We ran r2SCAN on monoclinic barium silver scandium sulfide BaAgScS$_3$ in P2$_1$/m, monoclinic and found that its stiffness matrix element C$_{46}$ is 1.0 GPa.